Task: estimate the GGA-PBE result for KFeO(SeO3) [P1].
Answer: net spin moment 0.00 μB/atom